Q: What does MACE-MPA-0 (machine-learned potential) give for Nb2PtRu [P4/mmm, no. 123]?
A: The cell volume V (4 atoms) is 66.19 Å³.

Q: What does DFT (PBEsol) give for Ga4PSb3 [Cm, no. 8]?
A: The cell volume is 419.7 Å³ and the number of formula units Z is 2.

Q: What does PET-OMAD-S (machine-learned potential) give for B4ScTa [Pmmm, no. 47]?
A: The unit cell volume (6 atoms) is 55.27 Å³.

Task: estimate the DFT (r2SCAN) result for AuTcTi2 [Fm-3m, no. 225].
Answer: unit cell volume 251.8 Å³, number of formula units Z 4 and volume per atom 15.74 Å³

Q: What does DFT (r2SCAN) give for PdPt2Ti [P4/mmm, no. 123]?
A: The volume of the unit cell is 59.80 Å³ and the number of formula units Z is 1.

Q: What does hybrid DFT (HSE06) give for PaBO4 [I41/amd]?
A: The cell volume (Z = 4) is 259.4 Å³.

Task: estimate the DFT-LDA result for Mg4TaNbN6 [C2].
Answer: cell volume 289.0 Å³ and number of formula units Z 2

Q: What does PET-OMAD-S (machine-learned potential) give for orthorhombic B2Ru?
A: The cell volume is 53.01 Å³ and the number of atoms in the cell is 6.

Task: estimate the hybrid DFT (HSE06) result for MgZrAg [P4/nmm].
Answer: volume of the unit cell (6 atoms) 124.1 Å³

Task: estimate the DFT (r2SCAN) result for NOs2Sc4 [Fd-3m, no. 227].
Answer: cell volume (112 atoms) 1810 Å³

Q: What does r2SCAN+rVV10 give for CdNa2Te2 [Ibam, no. 72]?
A: The unit cell volume (Z = 4) is 617.2 Å³ and the volume per atom is 30.86 Å³.

Task: estimate the optB86b-vdW result for Sn [Pm-3m].
Answer: unit cell volume (1 atom) 28.72 Å³

Task: estimate the DFT (r2SCAN) result for FeNiPd6 [P4/mmm].
Answer: volume of the conventional unit cell 114.2 Å³ and number of formula units Z 1

Task: estimate the MACE-MPA-0 (machine-learned potential) result for MgCdSe2 [P3m1].
Answer: conventional cell volume 115.0 Å³ and number of atoms in the cell 4

Task: estimate the DFT (r2SCAN) result for C2HfSiTi3 [Cmcm, no. 63].
Answer: cell volume 374.7 Å³, number of atoms in the cell 28 and volume per atom 13.38 Å³

Q: What does DFT (r2SCAN) give for AgCoMg4Pd2 [R-3m, no. 166] (remark: not the ground state)?
A: The unit cell volume (hexagonal axes, 24 atoms) is 385.4 Å³.

Task: estimate the PET-OMat-S (machine-learned potential) result for GaB3N2P2 [P3m1].
Answer: volume of the unit cell 82.72 Å³, number of formula units Z 1 and volume per atom 10.34 Å³

Task: estimate the DFT-LDA result for trigonal Cs3Bi2Cl9 [P-3m1].
Answer: unit cell volume 412.0 Å³, number of atoms in the cell 14 and volume per atom 29.43 Å³

Task: estimate the r2SCAN+rVV10 result for AgCl2CuPt2Sb4Sr5 [P3m1, no. 156].
Answer: volume of the unit cell (Z = 1) 420.6 Å³

Q: What does HISS give for HgS [P42/mnm, no. 136]?
A: The unit cell volume (8 atoms) is 213.4 Å³.

Task: estimate the hybrid DFT (HSE06) result for Pb8Ru [P-62m, no. 189].
Answer: cell volume 254.3 Å³, number of atoms in the cell 9 and volume per atom 28.26 Å³

Task: estimate the r2SCANh result for Hf3N2O3 [Cmcm, no. 63].
Answer: unit-cell volume 444.8 Å³, number of formula units Z 4 and volume per atom 13.90 Å³

Task: estimate the MACE-MPA-0 (machine-learned potential) result for KAuSeS [I4/m].
Answer: unit cell volume (32 atoms) 916.2 Å³

Task: estimate the r2SCAN0+SOC result for Ge2Si5Sn [Pmm2, no. 25].
Answer: unit cell volume 176.5 Å³, number of formula units Z 1 and volume per atom 22.07 Å³